Calculated properties

crystal	space group	functional	remark	result
NiCoNb2Hf2Ge4	Cm	PET-OMat-S (machine-learned potential)	-	unit-cell volume (20 atoms) 319.3 Å³; volume per atom 15.97 Å³
IrCoZrMg	F-43m	r²SCAN	-	unit-cell volume (16 atoms) 252.3 Å³
Nb4O5	I4/m	MACE-MPA-0 (machine-learned potential)	-	unit-cell volume 203.7 Å³; number of formula units Z 2
Ge5SiP6	Cm	PET-OMAD-S+D3(BJ) (machine-learned potential)	-	unit-cell volume 440.5 Å³; number of formula units Z 2; volume per atom 18.35 Å³
Zr2Sr3O7	I4/mmm	PBEsol	-	unit-cell volume (Z = 2) 353.8 Å³
Al11ZnTi4	P4mm	r²SCAN	-	unit-cell volume 247.8 Å³; number of atoms in the cell 16
Ga2AuBaGe	I4mm	r²SCAN	-	unit-cell volume (10 atoms) 226.8 Å³
Be2SrH6	C2/m	r²SCAN	-	unit-cell volume (18 atoms) 172.1 Å³
GaV2P	P6_3/mmc	PBE	-	unit-cell volume 118.2 Å³; number of formula units Z 2
Ag2ZnGaF7	Imma	r²SCAN	-	unit-cell volume 579.0 Å³; number of formula units Z 4
ZnPrBaSbO6	R3	r²SCAN	-	unit-cell volume (hexagonal axes, 30 atoms) 397.5 Å³
Ti2CaSrO6	Pmc2_1	HSE06	-	unit-cell volume (20 atoms) 230.6 Å³
Cu5AgRu2	P4/mmm	r2SCAN+SOC	-	unit-cell volume 102.8 Å³; number of formula units Z 1
Pb2Cl3F	Fdd2	HSE06	-	unit-cell volume 1340 Å³; number of formula units Z 8
LiAsCr4O8	Imm2	SevenNet-0 (machine-learned potential)	doubtful	unit-cell volume (Z = 2) 309.8 Å³
NiPd3Co4	C222	r²SCAN	-	unit-cell volume (16 atoms) 200.9 Å³
In2Mg13PbAg4Te20	I-4	r2SCAN+rVV10	-	unit-cell volume (80 atoms) 2681 Å³
Sn5Mg	R32	rev-vdW-DF2	-	unit-cell volume (hexagonal axes, 18 atoms) 473.3 Å³
Ta2SrO6	C2/m	HSE06	-	unit-cell volume 265.3 Å³; number of atoms in the cell 18
BaB6	Pm-3m	r²SCAN	-	unit-cell volume (Z = 1) 77.70 Å³; volume per atom 11.10 Å³
CdK4As2	R-3m	PET-OMat-S (machine-learned potential)	-	unit-cell volume (hexagonal axes) 830.9 Å³; number of formula units Z 3
Al2PAs	Pmn21	GFN1-xTB (tight binding)	-	unit-cell volume 171.4 Å³; number of atoms in the cell 8
Os2ZrSi2	I4/mmm	r²SCAN	-	unit-cell volume (Z = 2) 157.6 Å³
BiLu2O2	I4/mmm	PET-OMat-S (machine-learned potential)	-	unit-cell volume 191.7 Å³; number of atoms in the cell 10